DFT results

formula  space group  functional  remark  result
Ca3Cr2Ti3O12  #230  r2SCAN+U  -  Js 0.072 T
CuGaBrCl3  #1  r2SCAN+rVV10  without LO-TO splitting  maximum zone-center phonon frequency (no LO-TO splitting) 354 cm^-1